When Sn₃Hf₅ (P6₃/mcm) is calculated with r²SCAN+rVV10, the shear modulus is 56 GPa and the Young's modulus is 146 GPa.

We ran r²SCAN+rVV10 on C₁₁H₁₄N₂O₇S (P2₁) and found that its electron mass (along b) is 12 m_e and its electron mass (along a) is 27 m_e.

We ran r²SCAN+U+rVV10 on VRbBr₃ (P6₃/mmc) and found that its hole mass (in the ab plane) is 7.9 m_e and its hole mass (along c) is 4.9 m_e.

We ran r²SCAN+rVV10 on Bi₂Y₆SbSe₃ (C2/m) and found that its permittivity at 633 nm (ε1) is 5.4 and its permittivity at 633 nm (ε2) is 6.6.

When bismuth oxyfluoride (Pnma) is calculated with DFT (r2SCAN), the bulk over shear modulus is 1.68, the longitudinal sound speed is 3.24 km/s, the transverse sound speed is 1.87 km/s, the mean sound speed is 2.08 km/s, the Debye temperature is 251 K and the minimum lattice thermal conductivity is 0.64 W/(m K).

When NbHfCo₄Si₄ (Cmmm) (ε_[100] = +2.4%, uniaxial) is calculated with hybrid DFT (HSE06), the volume is 12.8 Å³/atom.

When substitutional Ru on the Zr site (Ru_Zr) (12-fold site) in Zr₅Te₄ (I4/m) (1-in-15 replacement) is calculated with vdW-DF3-opt2 (remark: doubtful: it includes the strain energy of another functional's geometry), the substitution energy is 1.14 eV.

We ran r²SCAN+rVV10 on a film of TiRu(100) (Pm3̄m) on SrSi₆N₈(100) (Imm2) and found that its shortest distance across is 1.91 Å and its interface dipole is -0.73 eV.